DFT results

* H$_2$Ca$_2$O$_3$ (P-3m1, trigonal), uniaxial [11-20] strain of +1.6%, laterally clamped: ωB97X calculated minimum direct band gap 10.25 eV, median energy of optical excitations 16.85 eV
* ordered Sr$_{0.75}$Ca$_{0.25}$SnO$_3$ (Pm, monoclinic): r2SCAN with spin–orbit coupling valence-band spin-splitting energy 0.00 meV, conduction-electron spin splitting 0.00 meV
* W$_2$Cr (I4/mmm, tetragonal): r2SCAN real relative permittivity (n² − k²) at 633 nm 1.0, imaginary part of the relative permittivity at 633 nm 29
* Lu2TiO5 (Pnma), at 300 K: r2SCAN intragranular κ$_{lat}$ along the a axis (grain size 100 nm) 3.0 W/m-K, phonon thermal conductivity in the b direction inside one 100 nm grain 5.8 W/m-K, c-axis κ$_{ph}$ within one 100 nm crystallite 3.4 W/m-K
* C$_{17}$H$_{11}$N$_2$O$_4$Re (P-1, triclinic): r2SCAN+rVV10 C 2p PDOS per atom integrated over occupied states 2.6, C 2p-band center vs. VBM (occupied states) -5.62 eV, O 2p PDOS per atom integrated over occupied states 4.5, O 2p-band center vs. VBM (occupied states) -5.79 eV
* ordered inverse spinel MgGa$_2$O$_4$ (P4$_1$22, tetragonal), F at the O position, Wyckoff 8d, x = 0.01, y = 0.26, z = 0.75, optimal growth conditions for forming this defect: r2SCAN with HSE06 band edges (remark: further charges may be stable) energy of defect formation with the Fermi level at the gap centre -0.32 eV
* FeCo$_3$ (P4/nmm, tetragonal): r2SCAN real relative permittivity (n² − k²) at 633 nm -3.0, imaginary part of the relative permittivity at 633 nm 14
* gamma′-Ni$_3$Al, (001)-plane biaxial strain: +1%: r2SCAN mean atomic volume 11.0 Å3/atom
* Co$_2$PdSn$_2$ (I4/mmm, tetragonal), double counting: fixed, bands: r2scan, kelvin: 600: r2SCAN+DMFT at 600 K with a fixed double counting, paramagnetic DMFT spectral gap in the paramagnetic state 0.0 eV, maximum persistent local moment μ$_{loc}$ (one Cartesian component, paramagnetic DMFT) 0.78 μB, largest unscreened (instantaneous) local moment along one axis within DMFT 1.54 μB
* Zr$_5$Si$_2$Bi$_2$ (Cmce, orthorhombic): r2SCAN heat of formation -0.75 eV atom⁻¹
* Sr4InSi3 (Pmm2): r2SCAN principal component of the electric field gradient at the indium site -4.24 ×10²¹ V/m², quadrupole asymmetry parameter for indium 0.04, abs(C$_Q$) for In 79.2 MHz, highest ν$_{NQR}$(In) 13.2 MHz
* Ta$_2$Ru$_5$B$_2$P (P4/mbm, tetragonal): r2SCAN C11 493 GPa, C12 254 GPa, C13 188 GPa, C33 519 GPa, C44 158 GPa, C66 188 GPa
* Y$_2$ZnS$_4$ (Pnma, orthorhombic), interstitial Y, in the growth environment that most promotes this defect: r2SCAN with HSE06 band edges (remark: further charges may be stable) E$_{form}$ at the VBM (q = +3) -4.53 eV, E$_{form}$ at the VBM (q = +2) -2.43 eV, E$_{form}$ at the VBM (q = +1) 0.15 eV
* NiPd$_5$Pt$_2$ (P4/mmm, tetragonal): r2SCAN density 14.00 g/cm^3, ΔE vs. competing phases 0 meV per atom, atomization energy per atom 4.62 eV atom⁻¹, total DOS at the Fermi energy 1.03 per eV per atom
* BaIr$_2$Si$_2$ (P2$_1$/c, monoclinic), neutral Ir-site vacancy, Wyckoff position 4e at (0.14, 0.67, 0.67), Ir-rich limit: r2SCAN formation energy before relaxation 2.84 eV, total magnetic moment change ΔM 0.0 μB
* ordered CuIn$_{0.5}$Ga$_{0.5}$Te$_2$(001) slab (I-4, tetragonal), outermost layer half a plane of CuIn, subsurface 2 Te, from the bulk band edges: r2SCAN+rVV10 VBM depth below vacuum 4.57 eV
* BaMgPd$_2$Zn$_2$ (P-3m1, trigonal), +1% biaxial strain parallel to (11-20), zero out-of-plane strain: PET-OMat-S (machine-learned potential) lowest q = 0 optical phonon frequency ν$_{opt}$ (minus sign if imaginary) 56.64 1/cm
* MgHg$_2$Te$_3$(010) slab (Cc, monoclinic), outermost layer Hg$_2$Te$_2$, subsurface MgHgTe$_2$, from the bulk band edges: HSE06 VBM depth below vacuum 5.65 eV
* Ba2Ag3AlSn4 (P-4m2): r2SCAN reflectance at 450 nm 51 %, reflectance at 550 nm 50 %, reflectance at 633 nm 46 %, reflectance at 650 nm 47 %
* LiAl(NH$_2$)$_4$ (P2$_1$/c, monoclinic), Li-site vacancy, atomic chemical potentials pinned by the products of host decomposition: r2SCAN+rVV10 with HSE06 band edges (remark: further charges may be stable) E$_{form}$ at the VBM (q = 0) 2.67 eV, E$_{form}$ at the VBM (q = -1) 4.87 eV
* Sr$_2$Ga$_2$S$_5$ (Pbca, orthorhombic): r2SCAN bulk modulus B 44.0 GPa
* Na3Ca3AlP4 (P63mc), Pd on Al's site: r2SCAN, against HSE06's band edges donor CTL below the CB minimum 1.47 eV, acceptor ionisation energy (E$_A$ − E$_V$) 0.97 eV, depth ΔE of the deepest defect level from the closer of E$_c$ and E$_v$ 0.94 eV
* La$_2$Zn$_7$In (P-4m2, tetragonal): r2SCAN electronic density of states at the Fermi level N(E$_F$) 0.56 per eV per atom
* CoIrAl2 (P4/mmm): r2SCAN heat of formation -0.79 eV atom⁻¹